Simulation summary

## LaSc3Te6 in P21/m
r2SCAN+rVV10 results
first-neighbor distance r(Sc–Te): 2.85 Å
first-neighbor distance r(La–Te): 3.25 Å

## La2Co3RuP4 in P-4m2
r2SCAN meta-GGA results
first-neighbor distance r(Co–P): 2.26 Å
first-neighbor distance r(Ru–P): 2.38 Å
first-neighbor distance r(La–P): 3.01 Å

## Ti2RhC in R-3m
r2SCAN meta-GGA results
first-neighbor distance r(Ti–C): 2.11 Å
first-neighbor distance r(Ti–Rh): 2.69 Å

## La4CoSn8 in Pmm2
r2SCAN meta-GGA results
first-neighbor distance r(Co–Sn): 2.54 Å
shortest Sn–Sn bond length: 2.91 Å
first-neighbor distance r(La–Sn): 3.32 Å

## CsTe2O6 in R-3m
r2SCAN meta-GGA results
first-neighbor distance r(Te–O): 1.90 Å
first-neighbor distance r(Cs–O): 3.20 Å

## PtAu3 in R-3m
r2SCAN meta-GGA results
shortest Au–Au bond length: 2.86 Å
first-neighbor distance r(Pt–Au): 2.86 Å

## MgMnAu4Al2 in R-3m
r2SCAN meta-GGA results
first-neighbor distance r(Au–Al): 2.74 Å
first-neighbor distance r(Mn–Au): 2.76 Å
first-neighbor distance r(Mg–Au): 2.78 Å

## CmBO3 in Pnma
r2SCAN meta-GGA results
first-neighbor distance r(B–O): 1.36 Å
nearest-neighbour distance d(Cm–O): 2.38 Å

## Sr3Ge2O7 in I4/mmm
r2SCAN meta-GGA results
first-neighbor distance r(Ge–O): 1.89 Å
first-neighbor distance r(Sr–O): 2.50 Å

## Fr2AgSbBr6 in Fm-3m
r2SCAN+rVV10 results
first-neighbor distance r(Ag–Br): 2.79 Å
first-neighbor distance r(Sb–Br): 2.79 Å
first-neighbor distance r(Fr–Br): 3.95 Å

## CaC2O4·3H2O in P-1
r2SCAN+rVV10 results
first-neighbor distance r(H–O): 0.97 Å
first-neighbor distance r(C–O): 1.25 Å
first-neighbor distance r(Ca–O): 2.38 Å

## TaMnRuIr in F-43m
r2SCAN meta-GGA results
first-neighbor distance r(Mn–Ru): 2.69 Å
first-neighbor distance r(Ta–Ir): 2.69 Å
first-neighbor distance r(Ta–Ru): 2.69 Å

## Cr2RhIr in Cmmm
r2SCAN meta-GGA results
first-neighbor distance r(Cr–Ir): 2.66 Å
first-neighbor distance r(Cr–Rh): 2.66 Å

## Nb2VPd9 in P4/mmm
r2SCAN meta-GGA results
first-neighbor distance r(Nb–Pd): 2.71 Å
shortest Pd–Pd bond length: 2.76 Å
first-neighbor distance r(V–Pd): 2.78 Å

## La2ReO5 in I4/m
r2SCAN meta-GGA results
first-neighbor distance r(Re–O): 1.92 Å
first-neighbor distance r(La–O): 2.41 Å

## HgCo(SeCN)4 in I-4
r2SCAN meta-GGA results
first-neighbor distance r(C–N): 1.16 Å
first-neighbor distance r(C–Se): 1.79 Å
first-neighbor distance r(Co–N): 1.92 Å
first-neighbor distance r(Hg–Se): 2.71 Å